Tm6Mn23 (space group Fm-3m) by r²SCAN -> Tm local moment (4f moments not included) 0.13 μ_B